First-principles data

Formula & Space group & Functional & Magnetic moment [μB/formula unit] \\
\hline
Mo₂SiSe₆ & P2, No. 3 & r2SCAN+D4 & 0.00 \\